Simulation summary

Compound  Space group  Theory  Remark  Result  experimental value
HfIn2MnO6  R3, No. 146  r2SCAN+U  -  bulk modulus 169 GPa  -
Ni(111)/β-gallia-structured Al2O3(100) interface  -  r2SCAN+rVV10  this method failed a lab check: a work of adhesion's change between two substrates  work of separation 0.820 J/m²; work of adhesion (at most twice the metal's surface energy) 0.821 J/m²; contact angle 132 degrees  Ni on Al2O3: work of adhesion 0.518 J/m² (polycrystal, sintered at 1400 C in Ar)